First-principles data

Formula	Symmetry	Case	Theory	Remark	Result	experiment
gamma′-Cu3Al	-	Na at the Al position (NaAl), Na doping level: 12.5%	DFT-PBEsol	-	near-Fermi-level density of states (DOS, window half-width ≈ 0.4 eV) 0.305 states/eV per atom	-
Si0.77Y0.23O0.81N0.72 glass	-	-	r2SCAN+rVV10	a learned potential made the glass	site-averaged N Born charge -2.37 e; site-averaged O Born charge -2.02 e; site-averaged Si Born charge 3.22 e; site-averaged Y Born charge 3.66 e	-
TiSe	P-6m2	-	DFT-HSE06	-	ΔEf -1.3 eV/atom	TiSe (phase not stated): formation enthalpy = -222 kJ/mol (298.15 K, provisional value, uncertainty 42 kJ/mol, phase homogeneity range uncertain, calorimetry)
Ba2AgCuBi2	P-6m2	-	DFT-r2SCAN	-	calculated bandgap 0.0 eV	-
SnS2	R-3m	-	r2SCAN+rVV10	-	calculated bandgap 1.7 eV	SnS2 (CdI2 type, berndtite, P-3m1): band gap = 2.2 eV
monolayer MoTe2 stacked on monolayer GeH	-	-	r2SCAN+rVV10 with HSE06 band edges	this method failed a lab check: barrier for holes	hole barrier from GeH into MoTe2 -0.030 eV	-
CeAcVN4	Cmcm	-	DFT-r2SCAN	-	ε2 at 0.5 eV excluding the intraband (Drude) term 5.5; ε2 at 0.75 eV excluding the intraband (Drude) term 5.0; ε2 at 1 eV excluding the intraband (Drude) term 5.9; ε2 at 1.25 eV excluding the intraband (Drude) term 8.5; ε2 at 1.5 eV excluding the intraband (Drude) term 11; ε2 at 2 eV excluding the intraband (Drude) term 11	-
YRh2Al	Fm-3m	-	DFT-r2SCAN	-	bulk modulus 152 GPa	-
BaSr2SnN	P2/m	Rb at the Ba position (RbBa), 1 of 6 replaced	DFT-PBEsol	-	near-Fermi-level density of states (DOS, window half-width ≈ 0.4 eV) 0.917 states/eV per atom	-
TlCaN	P4/nmm	-	DFT-r2SCAN	-	bulk modulus 65 GPa	-
Hg3V2O6	P-1	(101) surface	DFT-r2SCAN	-	surface IP 6.4 eV	-
NbPtCu4	F-43m	-	DFT-r2SCAN	-	first-neighbor distance r(Cu–Cu) 2.38 Å; distance between the nearest niobium and copper atoms 2.80 Å; distance between the nearest platinum and copper atoms 2.80 Å	-
ScPd5P	P4/mmm	-	DFT-r2SCAN	-	spectral reflectance R(λ) at 450 nm 53 %; spectral reflectance R(λ) at 550 nm 63 %; spectral reflectance R(λ) at 633 nm 61 %; spectral reflectance R(λ) at 650 nm 60 %	-
AgCu2ThCl8	P-1	-	r2SCAN+rVV10	-	energy separation to the next valence band of the same spin 0.04 eV	-
TiNbMo	P3m1	-	DFT-r2SCAN	metallic, and in good metals electrons carry most of the heat	electronic thermal conductivity LσT at room temperature (Wiedemann–Franz) 25 W m⁻¹ K⁻¹; K/G 3.80; longitudinal sound velocity 5.54 km s⁻¹; speed of sound (transverse waves) 2.45 km s⁻¹; mean sound speed 2.76 km s⁻¹; Debye temperature θD 322 K; minimal lattice thermal conductivity (k_min) 0.89 W m⁻¹ K⁻¹	-
Ti2TeS6	C2/m	-	r2SCAN+rVV10	-	bulk modulus 37 GPa	-
TaVPd14	P4/mmm	-	DFT-r2SCAN	-	first-neighbor distance r(Pd–Pd) 2.71 Å; distance between the nearest vanadium and palladium atoms 2.71 Å; distance between the nearest tantalum and palladium atoms 2.72 Å	-
HfGe(BO3)2	R-3	-	DFT-r2SCAN	-	stiffness coefficient c11 268 GPa; stiffness coefficient c12 92.7 GPa; stiffness coefficient c13 89.5 GPa; stiffness coefficient c33 142 GPa; stiffness coefficient c44 42.1 GPa; stiffness coefficient c14 16.7 GPa	-
Ca2MgSb2	P21/c	-	r2SCAN+rVV10	-	me* (3° from [100]) 0.41 m_0; me* along b 0.45 m_0; electron effective mass at 3° from the normal to the ab plane 0.98 m_0	-
BaAg2Ga	R-3m	-	DFT-r2SCAN	-	ΔEf -0.3 eV/atom	-
Tl4AcNp3O12	C2/m	-	r2SCAN+U	-	main component Vzz of the EFG tensor at Ac 3.45 ×10²¹ V/m²; quadrupole asymmetry parameter for actinium 0.00	-
CaMgRh	P-62m	-	DFT-r2SCAN	-	wavelength at the reflectance minimum 390 nm; minimum reflectance of the dip 53 %	-
WMo2Te4Se2	P3m1	-	HSE06 with spin–orbit coupling	-	σa/τ (undoped, 600 K) 0.0098 ×10¹⁸ per Ω m s; σa/τ (undoped, 900 K) 0.16 ×10¹⁸ per Ω m s	-
AgIrS2	P21/m	-	DFT-r2SCAN	-	r.m.s. amplitude of vibration of silver parallel to the a axis at 298 K 0.183 Å; rms displacement of Ag along the b axis at 298 K 0.214 Å; √⟨u_c²⟩ of Ag at 298 K 0.085 Å; r.m.s. amplitude of vibration of iridium parallel to the a axis at 298 K 0.061 Å; rms displacement of Ir along the b axis at 298 K 0.058 Å; √⟨u_c²⟩ of Ir at 298 K 0.066 Å	-
Sc2AlMoO6	R3	-	r2SCAN+U	-	energy separation to the next valence band of the same spin 0.04 eV	-
VW3	Pm-3n	(221) surface	DFT-r2SCAN	-	surface energy 3.6 J m⁻²	-
Na2NiMn2O6	C2/m	-	r2SCAN+U	-	electron mass 13° off the [10−1] direction 2.4 m_0; me* along b 2.6 m_0; electron mass 6° off the [101] direction 5.0 m_0	-
Ag3AuIn3O8	P-1	-	DFT-r2SCAN	-	hole effective mass at 5° from the a axis 0.59 m_0; effective mass of holes at 18° to the c-axis 1.1 m_0; effective mass of holes at 5° to the ac-plane normal 4.7 m_0	-
Tl3ScF6	Fm-3m	-	r2SCAN shifted to the HSE06 gap	-	long-wavelength refractive index 1.79; electronic dielectric constant 3.20; real refractive index (589 nm) 1.83; Abbe coefficient 25; threshold energy for direct absorption of 1 per micrometer 4.38 eV; calculated absorption edge offset above Eg 0.37 eV	-
Zr2Co2Ir2ZnAl	P-4m2	-	DFT-r2SCAN	-	resistivity–mean free path product along the worst axis 19.4 ×10⁻¹⁶ Ω m²	-
Pd8Sn2Bi	Immm	-	DFT-r2SCAN	-	main component Vzz of the EFG tensor at Sn 3.46 ×10²¹ V/m²; quadrupole asymmetry parameter for tin 0.97; main component Vzz of the EFG tensor at Bi -10.2 ×10²¹ V/m²; quadrupole asymmetry parameter for bismuth 0.82; absolute value of eQV_zz/h at the bismuth nucleus 104 MHz; highest ν_NQR(Bi) 16.3 MHz	-
K4HfO4	P-1	-	DFT-r2SCAN	-	atomization energy per atom with SOC 4.59 eV/atom	-